DFT results

Calculations on Ta4MoFe in P4/mmm, #123 with r2SCAN yield a C11 of 365 GPa, a C12 of 146 GPa, a C13 of 154 GPa, a C33 of 330 GPa, a C44 of 75.3 GPa and a C66 of 75.3 GPa.
Calculations on La4Mn3RuSi4 in P-4m2, #115 with r2SCAN yield a C11 of 136 GPa, a C12 of 31.5 GPa, a C13 of 43.3 GPa, a C33 of 64.4 GPa, a C44 of 37.0 GPa and a C66 of 61.2 GPa.
With r2SCAN+rVV10, we obtain for RbSb2 in C2/m, #12 a C46 of 1.2 GPa.
With r2SCAN, we obtain for Ba2Sr4Ca5 in C2/m, #12 a C44 of 7.3 GPa, a C55 of 3.4 GPa, a C66 of 8.4 GPa, a C15 of -0.5 GPa, a C25 of 1.0 GPa and a C35 of -0.8 GPa.